{"formula": "Ca2 Ge3", "sg": "Cmcm", "xc": "DFT (r2SCAN)", "reflectance (450 nm) [%]": 41, "reflectance (550 nm) [%]": 43, "reflectance (633 nm) [%]": 43, "reflectance (650 nm) [%]": 43}
{"formula": "C22H13IO2", "sg": "P-1", "xc": "r2SCAN+rVV10", "energy above hull [meV/atom]": 220, "cohesive energy [eV/atom]": 5.48, "density [g/cm³]": 1.77, "formation energy with spin-orbit coupling [eV/atom]": -0.028}
{"formula": "Cd1 F6 Rb1 Sb1", "sg": "P312", "xc": "hybrid DFT (HSE06)", "calculated smallest direct gap [eV]": 5.212}
{"formula": "amorphous Sn54Zn46 oxide", "xc": "r2SCAN with HSE06's shift", "remark": "a learned potential made the glass", "refractive index at 633 nm": 2.079}
{"formula": "wurtzite AlN", "sg": "P63mc", "case": "Ge on Al's site next to S on N's site", "xc": "hybrid DFT (HSE06)", "remark": "shallow levels aren't counted", "highest stable charge [e]": 2, "lowest stable charge [e]": -2}
{"formula": "Rb2CrBr2Cl2", "sg": "Cmce", "xc": "r2SCAN+U+rVV10", "electron density of states mass [m_e]": 4.6, "effective density of conduction states at 300 K [per cm³]": 2.5e+20, "distance to the next conduction band of its spin [eV]": 0.00, "distance to the conduction bottom of the other spin [eV]": 1.98, "hole mass [m_e]": 1.5, "hole density of states mass [m_e]": 4.4}
{"formula": "Sm2Ti2O5S2", "sg": "I4/mmm", "measured": "band gap 2.1 eV", "xc": "SCAN", "remark": "4f levels left out", "calculated band gap [eV]": 1.2}
{"formula": "C3 K1 Mn1 N3", "sg": "Fm-3m", "xc": "DFT (PBEsol)", "energy of formation [eV/atom]": -0.1}